Simulation summary

Formula  Space group  Theory  Total magnetic moment per formula unit [μB]
TiMnAl  Amm2  DFT-r2SCAN  0.64
Mn4ZnInC2  P-6m2, hexagonal  DFT-r2SCAN  0.00